DFT results

r2SCAN+rVV10 gives Cs2ZrAg2Po4 in C222, #21 an average volume per atom of 38 Å³ per atom. DFT (r2SCAN) predicts that CoVS2 in Pnma, #62 has an average volume per atom of 15 Å³ per atom. DFT (PBEsol) gives VWMoMn in P4_2/mmc, #131 an average volume per atom of 14 Å³ per atom. MACE-MPA-0 (machine-learned potential) predicts that Ba4ZrTaRu2O12 in R-3m, #166 ((0001)-plane biaxial strain: -0.5%) has an average volume per atom of 15 Å³ per atom.